Calculated properties

Compound & Symmetry & Theory & Remark & Result \\
\hline
platinum nickel germanide (PtNi$_3$Ge$_4$) & No. 6 & r2SCAN+rVV10 & - & volume of the unit cell (8 atoms) 111.7 Å³ \\
barium cadmium fluoride (BaCdF$_4$) & No. 36 & DFT-PBEsol & - & volume of the unit cell (Z = 4) 407.5 Å³; volume per atom 16.98 Å³ \\
intermetallic Sc$_2$NiZn & No. 225 & r2SCAN+rVV10 & - & volume of the unit cell (Z = 4) 268.8 Å³ \\
europium copper beryllium phosphide (Eu$_3$Cu$_2$Be$_2$P$_4$) & No. 164 & DFT-r2SCAN & - & volume of the unit cell 201.4 Å³; number of formula units Z 1 \\
intermetallic TiTa$_3$ & No. 160 & DFT-r2SCAN & - & volume of the unit cell (hexagonal axes, 48 atoms) 854.9 Å³ \\
CGe3 & Pmmn & DFT-r2SCAN & - & volume of the unit cell (Z = 2) 135.9 Å³ \\
manganese indium aluminum selenide (MnIn$_2$AlSe$_6$) & No. 15 & r2SCAN+rVV10 & - & volume of the unit cell (40 atoms) 973.6 Å³ \\
indium aluminum nitride (In$_3$AlN$_4$) & No. 156 & DFT-r2SCAN & - & volume of the unit cell 114.1 Å³; number of atoms in the cell 8; volume per atom 14.26 Å³ \\
SrZrPI & No. 160 & DFT-PBEsol & - & volume of the unit cell (hexagonal axes) 315.5 Å³; number of atoms in the cell 12 \\
strontium aluminum phosphide (SrAl$_2$P$_2$) & No. 166 & PET-OMat-S (machine-learned potential) & - & volume of the unit cell (hexagonal axes) 345.5 Å³; number of atoms in the cell 15 \\
cerium palladium phosphide (CePdP) & No. 194 & DFT-r2SCAN & - & volume of the unit cell (Z = 2) 122.0 Å³; volume per atom 20.33 Å³ \\
Sc2NaAgTe4 & Ima2 & PET-MAD-S 1.6 (machine-learned potential) & - & volume of the unit cell 891.0 Å³; number of formula units Z 4 \\
Na2ZnF4 & P2/c & DFT-r2SCAN & - & volume of the unit cell (Z = 2) 189.6 Å³ \\
intermetallic Co$_5$In & No. 189 & DFT-HSE06 & doubtful & volume of the unit cell 80.19 Å³; number of formula units Z 1 \\
erbium iridium silicide (ErIrSi$_3$) & No. 107 & DFT-r2SCAN & - & volume of the unit cell 169.9 Å³; number of formula units Z 2 \\
B2 AlRu & Pm-3m & DFT-PBE & - & volume of the unit cell 27.20 Å³; number of atoms in the cell 2; volume per atom 13.60 Å³ \\
strontium stannate & No. 63 & DFT-HSE06 & - & volume of the unit cell (Z = 4) 263.6 Å³ \\
Gd$_2$PoS$_2$ & No. 164 & r2SCAN+rVV10 & - & volume of the unit cell (5 atoms) 138.4 Å³ \\
ScMgAu2Ga2 & P-3m1 & DFT-r2SCAN & - & volume of the unit cell (6 atoms) 107.6 Å³ \\
MnSbO4 & P21/c & r2SCAN+U & - & volume of the unit cell (Z = 2) 135.1 Å³; volume per atom 11.26 Å³ \\
intermetallic RuCu$_8$ & No. 139 & MACE-MPA-0 (machine-learned potential) & - & volume of the unit cell (Z = 2) 221.6 Å³ \\
C6H4Br2O2Se & Pc & r2SCAN+D3(BJ) & - & volume of the unit cell (30 atoms) 414.3 Å³ \\
titanium orthosilicate & No. 14 & rigid-ion Morse (force field) & - & volume of the unit cell (Z = 2) 112.5 Å³ \\
hafnium tantalum nitride (HfTaN$_2$) & No. 187 & PET-OMAD-S (machine-learned potential) & - & volume of the unit cell (4 atoms) 43.41 Å³ \\